First-principles data

Q: What does r²SCAN give for YAl2C2 (P-3m1)?
A: The cell volume per atom is 12.8 Å3/atom.

Task: estimate the r²SCAN result for LaNi2Ge2 (I4/mmm).
Answer: theoretical density 7.70 g/cm³, crystal binding energy relative to isolated atoms 4.90 eV atom⁻¹ and DOS(E_F) 0.792 per eV per atom

Q: What does r2SCAN+rVV10 give for LiTa2S4 (P-3m1)?
A: The cell volume per atom is 17.2 Å3/atom.

Task: estimate the PBE+D3(BJ) result for a sheet of ZrPCl (P3m1) (2 layers).
Answer: energy of cleavage 0.39 J m-2

Task: estimate the HSE06 result for Li4TlI5 (I4/m).
Answer: calculated electronic band gap 3.44 eV

Q: What does HSE06 give for K2P2O5 (P-1)?
A: The calculated electronic band gap is 6.93 eV.

Task: estimate the PET-OMat-S (machine-learned potential) result for BaTiS2H2 (Pmm2) (remark: without LO-TO splitting).
Answer: highest Γ-point phonon frequency 1466 1/cm

Measurements on SrO (Fm-3m) find a = 5.15 Å (rock salt) and a density of 5.1 g/cm³ (rock-salt).
Task: estimate the PBEsol result for rock-salt SrO.
Answer: unit-cell edge length a 5.134 Å, theoretical density 5.087 g/cm³, mean nearest-neighbour distance 2.567 Å and mean O–neighbor distance (6 nearest neighbors) 2.567 Å

Q: What does r2SCAN+rVV10, for the best-conducting or the mean polarisation give for BaZnH (P4/nmm)?
A: The energy ħω_pl of the lowest plasma resonance (highest-conductivity or mean polarisation) is 5.55 eV.

Q: What does r2SCAN+rVV10 give for BaCa2Bi2 (Pnma)?
A: The theoretical density is 5.99 g/cm³, the energy relative to competing phases is 75 meV per atom and the crystal binding energy relative to isolated atoms is 3.41 eV atom⁻¹.

Task: estimate the PBEsol+DMFT at 300 K with a fixed double counting result for NiPd2Zn (P4/mmm) (double counting: fixed, kelvin: 300).
Answer: spectral weight on magnetic ions normalised to the total at the poorer edge of the DMFT energy gap, assigned 0 if there is no gap or a broad band sets it 0.0 %

Task: estimate the QSGW with the vertex result for Sr2ScTaO6 (P21/c).
Answer: quasiparticle band gap from QSGW including vertex corrections 6.63 eV and vertex-corrected QSGW direct band gap 6.67 eV

Task: estimate the PBE result for LiMgHf2Al2 (P-4m2).
Answer: cell volume per atom 19.3 Å3/atom

Q: What does r2SCAN+U give for Mn2PtReF12 (R-3)?
A: The theoretical density is 5.50 g/cm³ and the energy relative to competing phases is 59 meV per atom.

Q: What does PBEsol give for Pt4Al5Si3 (P-43m) (wavelength: 532, thickness: 10)?
A: The lowest principal plasma energy is 5.63 eV, the width of the transparency window above the lowest plasmon is 0.00 eV, the reflectance R at λ = 532 nm is 26 %, the −ε′/ε″ (532 nm) is 0.00, the CIE 1976 lightness (L*) is 72 and the red–green coordinate a* is 29.

Task: estimate the HSE06 result for NaCaAs (P4/nmm).
Answer: calculated smallest direct band-gap energy E_g,dir 1.92 eV